compound  symmetry  system  method  result
TaTe$_{2}$ (20$\bar{1}$) [C2/m]/Mo (100) [Im$\bar{3}$m]  -  -  r2SCAN+rVV10  work of separation 2.24 J/m^2; d$_{min}$ (film–substrate) 2.72 Å; work function of TaTe$_{2}$ minus that of Mo 1.03 eV
(1 0 0) TaW$_{8}$Mo$_{3}$ surface  #12  terminated by TaMo over WMo and, on the other side, terminated by WMo over 2 W  r²SCAN  surface energy γ̄ (mean of top and bottom surfaces) 3.76 J/m^2; mean direction-averaged surface stress (tensile positive) 4.0 N/m
In$_{7}$PAs$_{6}$  #160  +2% uniaxial strain along [11-20], other dimensions held  SevenNet-0+D3(BJ) (machine-learned potential)  lowest ω$_{opt}$(Γ) (< 0 if imaginary) 22.77 cm^-1
KCrSn$_{2}$Cl$_{8}$  #2  -  r2SCAN+U+rVV10  μ_Cr 2.72 μB